DFT results

r2SCAN+SOC predicts that the lead selenide Pb6Se5 [C2/m, monoclinic] (remark: The undoped crystal's own electrons and holes change the coefficient by 10 μV/K or more up to 10²⁰ per cm³ at 300 K, up to 10²¹ at 600 K and up to 10²¹ at 900 K, and the second set's often at heavier doping and lower temperature too. Those values, of which some even have their sign reversed, hang on the overlap, and on giving electrons and holes the same relaxation time. r2SCAN can close a real gap. HSE06 gives these bands no gap) has an undoped Seebeck coefficient at 300 K in the density-of-states scattering model of 9 uV/K, an undoped Seebeck coefficient at 600 K in the density-of-states scattering model of 15 uV/K and an undoped Seebeck coefficient at 900 K in the density-of-states scattering model of 18 uV/K.